Pd9CuSn2 (P4/mmm); r2SCAN meta-GGA; Re(ε) at 633 nm: -11; absorptive part ε2 of the complex permittivity for 633 nm light: 24
As7Cu9La2Mn3 (#174); r2SCAN meta-GGA; Re(ε) at 633 nm: 12; absorptive part ε2 of the complex permittivity for 633 nm light: 25
Au6Ge4Sr (#121); r2SCAN meta-GGA; Re(ε) at 633 nm: -8.6; absorptive part ε2 of the complex permittivity for 633 nm light: 20
AuNbNi4 (#216); r2SCAN meta-GGA; Re(ε) at 633 nm: -5.1; absorptive part ε2 of the complex permittivity for 633 nm light: 22
Hf4N8Sc3Zr (#166); r2SCAN meta-GGA; Re(ε) at 633 nm: -8.3; absorptive part ε2 of the complex permittivity for 633 nm light: 1.0
GaLa2Rh3 (#166); r2SCAN meta-GGA; Re(ε) at 633 nm: 2.3; absorptive part ε2 of the complex permittivity for 633 nm light: 27
Pt5Y (#65); r2SCAN meta-GGA; Re(ε) at 633 nm: -2.2; absorptive part ε2 of the complex permittivity for 633 nm light: 23
LiPaPt6 (P4/mmm); r2SCAN meta-GGA; Re(ε) at 633 nm: 8.7; absorptive part ε2 of the complex permittivity for 633 nm light: 23
Mg3PdZn2 (#123); r2SCAN meta-GGA; Re(ε) at 633 nm: -28; absorptive part ε2 of the complex permittivity for 633 nm light: 13
O6SbSr2Zn (#148); r2SCAN meta-GGA; Re(ε) at 633 nm: 0.86; absorptive part ε2 of the complex permittivity for 633 nm light: 0.87
AuBa2Sn4Zn3 (#115); r2SCAN meta-GGA; Re(ε) at 633 nm: 2.6; absorptive part ε2 of the complex permittivity for 633 nm light: 21
discandium carbide (#164); r2SCAN meta-GGA; Re(ε) at 633 nm: 4.4; absorptive part ε2 of the complex permittivity for 633 nm light: 8.4
NbNi6In (P4/mmm); r2SCAN meta-GGA; Re(ε) at 633 nm: -13; absorptive part ε2 of the complex permittivity for 633 nm light: 28
Ga2Nb3Ta (#65); r2SCAN meta-GGA; Re(ε) at 633 nm: 2.2; absorptive part ε2 of the complex permittivity for 633 nm light: 28
Rh6SbSn3Sr (#187); r2SCAN meta-GGA; Re(ε) at 633 nm: -1.4; absorptive part ε2 of the complex permittivity for 633 nm light: 19
GaMo8Nb2 (#12); r2SCAN meta-GGA; Re(ε) at 633 nm: -3.1; absorptive part ε2 of the complex permittivity for 633 nm light: 34